DFT results

Compound & Symmetry & Functional & Remark & Result \\
\hline
orthorhombic Ta$_{3}$NbNi$_{2}$ & Amm2 & r²SCAN & - & unit cell volume 184.6 Å³; number of atoms in the cell 12 \\
tetragonal TbYSb$_{2}$ & P4/mmm & r2SCAN+rVV10 & - & unit cell volume 118.6 Å³; number of atoms in the cell 4 \\
monoclinic Pt$_{5}$Zn & C2/m & MACE-MPA-0 (machine-learned potential) & - & unit cell volume 183.6 Å³; number of formula units Z 2 \\
hexagonal MgNb$_{2}$N & P6$_{3}$/mmc & r2SCAN+rVV10 & - & unit cell volume (Z = 2) 123.3 Å³ \\
Ga7S10 & R32 & r²SCAN & - & unit cell volume (hexagonal axes, 102 atoms) 2310 Å³; volume per atom 22.65 Å³ \\
monoclinic Sc$_{2}$SnTe$_{4}$ & C2/m & r²SCAN & - & unit cell volume 449.4 Å³; number of formula units Z 2 \\
orthorhombic HoNiC$_{2}$ & Amm2 & r²SCAN & - & unit cell volume (8 atoms) 95.04 Å³ \\
hexagonal TaNb$_{3}$Te$_{8}$ & P$\bar{6}$m2 & r2SCAN+rVV10 & - & unit cell volume 330.0 Å³; number of atoms in the cell 12 \\
Cs2MnBr4 & I4/mmm & MACE-MPA-0 (machine-learned potential) & not the ground state & unit cell volume (14 atoms) 554.5 Å³ \\
monoclinic ZrTi$_{2}$PtSi$_{4}$ & Pm & revPBE & - & unit cell volume 130.0 Å³; number of formula units Z 1 \\
PbSe2 & Pbcn & r²SCAN & - & unit cell volume (Z = 4) 374.3 Å³ \\
monoclinic MnPdF$_{4}$ & P2 & r2SCAN+U & - & unit cell volume (Z = 3) 239.0 Å³; volume per atom 13.28 Å³ \\
tetragonal ZrNbPd$_{12}$Sb$_{2}$ & I4/mmm & HSE06 & - & unit cell volume (32 atoms) 506.4 Å³; volume per atom 15.82 Å³ \\
orthorhombic Y$_{3}$Co & Pnma & r²SCAN & - & unit cell volume 422.6 Å³; number of formula units Z 4 \\
tetragonal CuGa$_{3}$P$_{2}$S$_{2}$ & P$\bar{4}$m2 & PET-OMAD-S (machine-learned potential) & - & unit cell volume 153.6 Å³; number of atoms in the cell 8 \\
HfTaC2 & P-4m2 & vdW-DF & - & unit cell volume 61.33 Å³; number of formula units Z 1 \\
trigonal Sc$_{2}$VN$_{3}$ & P$\bar{3}$m1 & PET-OMat-S (machine-learned potential) & - & unit cell volume (Z = 1) 62.66 Å³ \\
monoclinic Cu$_{2}$MgIn$_{2}$S$_{5}$ & Cm & r2SCAN+rVV10 & - & unit cell volume 424.8 Å³; number of formula units Z 2 \\
monoclinic RbPb$_{2}$Cl$_{5}$ & P2$_{1}$/c & rVV10 & - & unit cell volume 909.8 Å³; number of formula units Z 4 \\
cubic TaRhCu$_{4}$ & F$\bar{4}$3m & HSE06 & - & unit cell volume 305.2 Å³; number of atoms in the cell 24 \\
CsZn4As3 & #123 & r²SCAN & - & unit cell volume (Z = 1) 186.1 Å³ \\
rhombohedral Na$_{3}$Li & R$\bar{3}$m & r²SCAN & - & unit cell volume (hexagonal axes) 402.4 Å³; number of formula units Z 3; volume per atom 33.53 Å³ \\
P2O3S2 & C2 & r2SCAN+rVV10 & - & unit cell volume (Z = 2) 263.6 Å³ \\
monoclinic Ni$_{5}$Sn & C2/m & GGA-PBEsol & - & unit cell volume (Z = 2) 140.9 Å³ \\
tetragonal Hf$_{3}$AgCu$_{2}$ & P4/mmm & r²SCAN & - & unit cell volume 105.6 Å³; number of formula units Z 1 \\
Lu2Al2GaN5 & R-3m & optB88-vdW & - & unit cell volume (hexagonal axes, Z = 3) 322.7 Å³ \\
K2NiF4-type rubidium tetrafluorozincate & - & PET-MAD-S 1.6 (machine-learned potential) & - & unit cell volume 232.8 Å³; number of atoms in the cell 14 \\
orthorhombic CdPtSn$_{2}$O$_{6}$ & Cmmm & PET-OMat-S (machine-learned potential) & - & unit cell volume 262.6 Å³; number of formula units Z 2; volume per atom 13.13 Å³ \\
monoclinic CaCuSnS$_{2}$ & Pm & r²SCAN & - & unit cell volume (80 atoms) 1742 Å³; volume per atom 21.78 Å³ \\
monoclinic AgNb$_{3}$O$_{8}$ & Cm & r²SCAN & - & unit cell volume 348.7 Å³; number of atoms in the cell 24; volume per atom 14.53 Å³ \\
hcp aluminium & - & HSE06 & - & unit cell volume 32.80 Å³; number of atoms in the cell 2 \\
Y3Mg3Cu2Ga & P-62m & r²SCAN & - & unit cell volume (9 atoms) 196.8 Å³; volume per atom 21.87 Å³ \\